DFT results

| compound | theory | remark | hole barrier [eV] |
|---|---|---|---|
| Tc3Ti on amorphous HfO2 | r²SCAN with HSE06 band edges | a learned potential made the glass; doubtful | 3.88 |
| crystalline IrW/Al2O3 stack, with 2 O/nm² at the interface | r²SCAN with HSE06 band edges | a learned potential made the glass; doubtful | 3.494 |
| crystalline WZrC2 on amorphous ZrO2 with 7 O/nm² between them | r²SCAN with HSE06 band edges | a learned potential made the glass; doubtful | 3.813 |
| amorphous In0.7Hf0.3O1.65 on 4H-SiC | r²SCAN with hybrid band edges | a learned potential made the glass | 2.178 |
| crystalline Hf3Nb/ZrO2 stack, with 4.5 O/nm² at the interface | r²SCAN with HSE06 band edges | a learned potential made the glass; doubtful | 4.381 |
| CaNi/HfO2 stack | r²SCAN with HSE06 band edges | a learned potential made the glass; doubtful | 4.57 |
| largely disordered LuW on amorphous HfO2 with 7 O/nm² between them | r²SCAN with HSE06 band edges | a learned potential made the glass; doubtful | 4.599 |
| crystalline HfC/ZrO2 stack, with 7 O/nm² at the interface | r²SCAN with HSE06 band edges | a learned potential made the glass; doubtful | 4.067 |
| crystalline Ir3Pt/HfO2 stack, with 4.5 O/nm² at the interface | r²SCAN with HSE06 band edges | a learned potential made the glass; doubtful | 2.144 |
| crystalline Hf3W/Al2O3 stack, with 4.5 O/nm² at the interface | r²SCAN with HSE06 band edges | a learned potential made the glass; doubtful | 5.28 |
| crystalline TiAlC2/ZrO2 stack | r²SCAN with HSE06 band edges | a learned potential made the glass; doubtful | 4.25 |
| NbTa/ZrO2 stack | r²SCAN with HSE06 band edges | a learned potential made the glass; doubtful | 4.07 |
| crystalline Ag3Au/HfO2 stack | r²SCAN with HSE06 band edges | a learned potential made the glass; doubtful | 3.327 |
| crystalline Ir3Ta on amorphous HfO2 with 2 O/nm² between them | r²SCAN with HSE06 band edges | a learned potential made the glass; doubtful | 3.138 |
| Zr3Al3C5(0001) [P6_3/mmc] on a SnS(100) [Pnma] substrate | r²SCAN+rVV10 with HSE06 band edges | this method failed a lab check: a barrier's change between two metals on one substrate | 0.88 |
| largely disordered LaMo on amorphous ZrO2 with 2 O/nm² between them | r²SCAN with HSE06 band edges | a learned potential made the glass; doubtful | 4.365 |